Computed values

At the r²SCAN+rVV10 level, Ce2AsTe3 [P-4m2] shows a resistivity times mean free path along worst axis of 815 ×10⁻¹⁶ Ω m².
According to r²SCAN, YScGe [P-62m, no. 189] has a resistivity times mean free path along worst axis of 81.4 ×10⁻¹⁶ Ω m² and a spin polarisation of current of 63 %.
At the r²SCAN level, ZrNb5Mo6 [Immm] shows a resistivity times mean free path along worst axis of 8.20 ×10⁻¹⁶ Ω m².
According to r²SCAN, Mg₄Ru [I4/m, no. 87] has a resistivity times mean free path along worst axis of 20.1 ×10⁻¹⁶ Ω m².